MgZn (space group Cmcm) by r2SCAN meta-GGA → average net Bader charge per Mg atom 1.49 e, average net Bader charge per Zn atom -1.49 e
Al₂PtIrNi₂Mn₂ (space group P-4m2, tetragonal) by r2SCAN meta-GGA → magnitude of the Al quadrupole coupling constant 1.89 MHz, highest nuclear quadrupole resonance frequency of aluminum 0.513 MHz
Zr2PdMn3Al2 (space group P3m1) by r²SCAN+rVV10 → average volume per atom 17.2 Å³/atom
Rb2MnGeS4 (space group I-42m) by r²SCAN+rVV10 (remark: doubtful: it includes the strain energy of another functional's geometry) → heat of formation -1.15 eV per atom
CdGdCsTe₃ (space group Cmcm, orthorhombic), at 300 K by r²SCAN+rVV10 → wavenumber below which vibrational modes carry 50% of the heat current 30 cm^-1, wavenumber below which vibrational modes carry 90% of the heat current 76 cm^-1
Ga₈InZn₆ (space group R-3, rhombohedral) by r2SCAN meta-GGA → n(Zn 3d) per atom summed over filled states 10, centroid of the occupied Zn 3d PDOS (E_F = 0) -7.80 eV, n(In 5s) per atom summed over filled states 1.4, centroid of the occupied In 5s PDOS (E_F = 0) -4.18 eV, n(In 5p) per atom summed over filled states 1.6, centroid of the occupied In 5p PDOS (E_F = 0) -4.06 eV
ThPb₃K₂F₁₂ (space group P-6, hexagonal), element: F by PET-MAD, harmonic, on a structure that the potential relaxed and DFT didn't → rms displacement of F along one axis at 298 K from a machine-learned potential 0.132 Å
AlIn₂N₂ (space group P2₁/c, monoclinic) by r2SCAN meta-GGA → average volume per atom 16.2 Å³/atom